Computed values

Mn3AlC2 (P63/mmc)
functional: r2SCAN
E_above_hull: 50 meV/atom
atomization energy per atom: 4.86 eV atom⁻¹
DOS at the Fermi level: 0.18 per eV per atom
Sommerfeld parameter γ from the bare DOS at E_F: 2.52 mJ/(mol K²)
mass per unit volume: 5.69 g cm⁻³

Rh4Sc5Y (P4/mmm, tetragonal)
functional: r2SCAN
E_above_hull: 43 meV/atom
atomization energy per atom: 5.43 eV atom⁻¹
DOS at the Fermi level: 0.68 per eV per atom
Sommerfeld parameter γ from the bare DOS at E_F: 16.1 mJ/(mol K²)
mass per unit volume: 6.34 g cm⁻³

Au2Cu3Si (Cm, monoclinic)
functional: r2SCAN
E_above_hull: 92 meV/atom
atomization energy per atom: 3.83 eV atom⁻¹
DOS at the Fermi level: 0.28 per eV per atom
Sommerfeld parameter γ from the bare DOS at E_F: 3.96 mJ/(mol K²)
mass per unit volume: 12.05 g cm⁻³
formation energy per atom including spin-orbit coupling: 0.020 eV atom⁻¹

Sn4Rh6Sc (P-6m2, hexagonal)
functional: r2SCAN
E_above_hull: 151 meV/atom
atomization energy per atom: 4.99 eV atom⁻¹
DOS at the Fermi level: 0.38 per eV per atom
Sommerfeld parameter γ from the bare DOS at E_F: 10.0 mJ/(mol K²)
mass per unit volume: 9.66 g cm⁻³
formation energy per atom including spin-orbit coupling: -0.467 eV atom⁻¹

IrLaSi2 (Cmcm, orthorhombic)
functional: r2SCAN
E_above_hull: 0.0 meV/atom
atomization energy per atom: 6.11 eV atom⁻¹
DOS at the Fermi level: 0.46 per eV per atom
Sommerfeld parameter γ from the bare DOS at E_F: 4.32 mJ/(mol K²)
mass per unit volume: 8.26 g cm⁻³
formation energy per atom including spin-orbit coupling: -1.008 eV atom⁻¹

Sr3Os2O9 (R-3m)
functional: r2SCAN
E_above_hull: 0.0 meV/atom
atomization energy per atom: 5.50 eV atom⁻¹
DOS at the Fermi level: 0.42 per eV per atom
Sommerfeld parameter γ from the bare DOS at E_F: 13.9 mJ/(mol K²)
mass per unit volume: 7.43 g cm⁻³
formation energy per atom including spin-orbit coupling: -2.131 eV atom⁻¹

Ga2In2Mg3 (P-1, triclinic)
functional: r2SCAN
E_above_hull: 94 meV/atom
atomization energy per atom: 2.29 eV atom⁻¹
DOS at the Fermi level: 0.35 per eV per atom
Sommerfeld parameter γ from the bare DOS at E_F: 5.81 mJ/(mol K²)
mass per unit volume: 4.84 g cm⁻³

Y2ScAu (Imm2)
functional: r2SCAN
E_above_hull: 107 meV/atom
atomization energy per atom: 4.37 eV atom⁻¹
DOS at the Fermi level: 0.83 per eV per atom
Sommerfeld parameter γ from the bare DOS at E_F: 7.80 mJ/(mol K²)
mass per unit volume: 6.70 g cm⁻³
formation energy per atom including spin-orbit coupling: -0.465 eV atom⁻¹

Rh2LiGe (Fm-3m, cubic)
functional: r2SCAN
E_above_hull: 0.0 meV/atom
atomization energy per atom: 4.76 eV atom⁻¹
DOS at the Fermi level: 0.25 per eV per atom
Sommerfeld parameter γ from the bare DOS at E_F: 2.36 mJ/(mol K²)
mass per unit volume: 9.42 g cm⁻³

ordered Hf2NiSb0.5As0.5 (Pm, monoclinic)
functional: r2SCAN
E_above_hull: 31 meV/atom
atomization energy per atom: 5.71 eV atom⁻¹
DOS at the Fermi level: 0.65 per eV per atom
Sommerfeld parameter γ from the bare DOS at E_F: 6.16 mJ/(mol K²)
mass per unit volume: 11.78 g cm⁻³
formation energy per atom including spin-orbit coupling: -0.694 eV atom⁻¹

TiKS2 (R3m, rhombohedral)
functional: r2SCAN
E_above_hull: 48 meV/atom
atomization energy per atom: 4.44 eV atom⁻¹
DOS at the Fermi level: 0.29 per eV per atom
Sommerfeld parameter γ from the bare DOS at E_F: 2.72 mJ/(mol K²)
mass per unit volume: 2.98 g cm⁻³

InAu4 (Imma, orthorhombic)
functional: r2SCAN
E_above_hull: 18 meV/atom
atomization energy per atom: 3.31 eV atom⁻¹
DOS at the Fermi level: 0.26 per eV per atom
Sommerfeld parameter γ from the bare DOS at E_F: 3.05 mJ/(mol K²)
mass per unit volume: 16.14 g cm⁻³
formation energy per atom including spin-orbit coupling: -0.095 eV atom⁻¹

Cu5Pd4Si (P-1, triclinic)
functional: r2SCAN
E_above_hull: 32 meV/atom
atomization energy per atom: 4.31 eV atom⁻¹
DOS at the Fermi level: 0.26 per eV per atom
Sommerfeld parameter γ from the bare DOS at E_F: 6.2 mJ/(mol K²)
mass per unit volume: 9.92 g cm⁻³

Y4Rh3Ag (P4/mmm)
functional: r2SCAN
E_above_hull: 0.0 meV/atom
atomization energy per atom: 5.20 eV atom⁻¹
DOS at the Fermi level: 0.53 per eV per atom
Sommerfeld parameter γ from the bare DOS at E_F: 10.08 mJ/(mol K²)
mass per unit volume: 7.66 g cm⁻³

V5Mo4Al (P4/mmm)
functional: r2SCAN
E_above_hull: 33 meV/atom
atomization energy per atom: 5.11 eV atom⁻¹
DOS at the Fermi level: 0.54 per eV per atom
Sommerfeld parameter γ from the bare DOS at E_F: 12.6 mJ/(mol K²)
mass per unit volume: 7.69 g cm⁻³

CrZr5 (C2/m, monoclinic)
functional: r2SCAN
E_above_hull: 116 meV/atom
atomization energy per atom: 5.21 eV atom⁻¹
DOS at the Fermi level: 1.31 per eV per atom
Sommerfeld parameter γ from the bare DOS at E_F: 18.54 mJ/(mol K²)
mass per unit volume: 6.37 g cm⁻³

CoRu5Ir6 (Immm)
functional: r2SCAN
E_above_hull: 40 meV/atom
atomization energy per atom: 6.59 eV atom⁻¹
DOS at the Fermi level: 0.88 per eV per atom
Sommerfeld parameter γ from the bare DOS at E_F: 24.8 mJ/(mol K²)
mass per unit volume: 17.36 g cm⁻³
formation energy per atom including spin-orbit coupling: -0.012 eV atom⁻¹

Al3PdY3 (C2/m, monoclinic)
functional: r2SCAN
E_above_hull: 35 meV/atom
atomization energy per atom: 4.52 eV atom⁻¹
DOS at the Fermi level: 0.66 per eV per atom
Sommerfeld parameter γ from the bare DOS at E_F: 10.99 mJ/(mol K²)
mass per unit volume: 4.65 g cm⁻³

AgCu2SbSe4 (I-42m)
functional: r2SCAN
E_above_hull: 15 meV/atom
atomization energy per atom: 3.12 eV atom⁻¹
DOS at the Fermi level: 0.05 per eV per atom
Sommerfeld parameter γ from the bare DOS at E_F: 0.96 mJ/(mol K²)
mass per unit volume: 5.78 g cm⁻³
formation energy per atom including spin-orbit coupling: -0.205 eV atom⁻¹

YPdSi (Pmmn)
functional: r2SCAN
E_above_hull: 0.0 meV/atom
atomization energy per atom: 5.35 eV atom⁻¹
DOS at the Fermi level: 0.29 per eV per atom
Sommerfeld parameter γ from the bare DOS at E_F: 2.07 mJ/(mol K²)
mass per unit volume: 6.60 g cm⁻³

TiNbAu (P4/nmm)
functional: r2SCAN
E_above_hull: 8 meV/atom
atomization energy per atom: 5.16 eV atom⁻¹
DOS at the Fermi level: 0.87 per eV per atom
Sommerfeld parameter γ from the bare DOS at E_F: 6.12 mJ/(mol K²)
mass per unit volume: 10.85 g cm⁻³
formation energy per atom including spin-orbit coupling: -0.335 eV atom⁻¹

In5Pt2Y4 (P2/m, monoclinic)
functional: r2SCAN
E_above_hull: 61 meV/atom
atomization energy per atom: 4.48 eV atom⁻¹
DOS at the Fermi level: 0.56 per eV per atom
Sommerfeld parameter γ from the bare DOS at E_F: 14.5 mJ/(mol K²)
mass per unit volume: 8.16 g cm⁻³
formation energy per atom including spin-orbit coupling: -0.850 eV atom⁻¹

Ga2PdRhLa (I-4m2, tetragonal)
functional: r2SCAN
E_above_hull: 41 meV/atom
atomization energy per atom: 4.69 eV atom⁻¹
DOS at the Fermi level: 0.60 per eV per atom
Sommerfeld parameter γ from the bare DOS at E_F: 7.05 mJ/(mol K²)
mass per unit volume: 8.48 g cm⁻³

Y3ScAl4 (P4/mmm)
functional: r2SCAN
E_above_hull: 42 meV/atom
atomization energy per atom: 4.29 eV atom⁻¹
DOS at the Fermi level: 0.35 per eV per atom
Sommerfeld parameter γ from the bare DOS at E_F: 6.56 mJ/(mol K²)
mass per unit volume: 3.90 g cm⁻³

BiSn3Pt4Ca2 (P-4m2, tetragonal)
functional: r2SCAN
E_above_hull: 97 meV/atom
atomization energy per atom: 4.60 eV atom⁻¹
DOS at the Fermi level: 0.43 per eV per atom
Sommerfeld parameter γ from the bare DOS at E_F: 10.2 mJ/(mol K²)
mass per unit volume: 10.23 g cm⁻³
formation energy per atom including spin-orbit coupling: -0.660 eV atom⁻¹

Cu5Ga6 (Immm)
functional: r2SCAN
E_above_hull: 112 meV/atom
atomization energy per atom: 3.32 eV atom⁻¹
DOS at the Fermi level: 0.27 per eV per atom
Sommerfeld parameter γ from the bare DOS at E_F: 7.0 mJ/(mol K²)
mass per unit volume: 7.90 g cm⁻³

YC2O6 (I-42d, tetragonal)
functional: r2SCAN
E_above_hull: 128 meV/atom
atomization energy per atom: 6.04 eV atom⁻¹
DOS at the Fermi level: 0.67 per eV per atom
Sommerfeld parameter γ from the bare DOS at E_F: 14.31 mJ/(mol K²)
mass per unit volume: 3.34 g cm⁻³

Fe4Ta4Si7 (I4/mmm, tetragonal)
functional: r2SCAN
E_above_hull: 0.0 meV/atom
atomization energy per atom: 6.02 eV atom⁻¹
DOS at the Fermi level: 0.45 per eV per atom
Sommerfeld parameter γ from the bare DOS at E_F: 15.8 mJ/(mol K²)
mass per unit volume: 9.69 g cm⁻³
formation energy per atom including spin-orbit coupling: -0.474 eV atom⁻¹

Sc4AsP2S (P2/m, monoclinic)
functional: r2SCAN
E_above_hull: 4 meV/atom
atomization energy per atom: 5.41 eV atom⁻¹
DOS at the Fermi level: 0.23 per eV per atom
Sommerfeld parameter γ from the bare DOS at E_F: 4.32 mJ/(mol K²)
mass per unit volume: 3.82 g cm⁻³

η-carbide-type Fe3Mo3N
functional: r2SCAN
E_above_hull: 26 meV/atom
atomization energy per atom: 5.23 eV atom⁻¹
DOS at the Fermi level: 0.78 per eV per atom
Sommerfeld parameter γ from the bare DOS at E_F: 12.81 mJ/(mol K²)
mass per unit volume: 8.99 g cm⁻³

GaPt2 (Pmma, orthorhombic)
functional: r2SCAN
E_above_hull: 0.0 meV/atom
atomization energy per atom: 5.31 eV atom⁻¹
DOS at the Fermi level: 0.15 per eV per atom
Sommerfeld parameter γ from the bare DOS at E_F: 1.02 mJ/(mol K²)
mass per unit volume: 17.06 g cm⁻³
formation energy per atom including spin-orbit coupling: -0.536 eV atom⁻¹

Ni3Mg2Ge (R-3m, rhombohedral)
functional: r2SCAN
E_above_hull: 0.0 meV/atom
atomization energy per atom: 3.90 eV atom⁻¹
DOS at the Fermi level: 0.38 per eV per atom
Sommerfeld parameter γ from the bare DOS at E_F: 5.34 mJ/(mol K²)
mass per unit volume: 6.12 g cm⁻³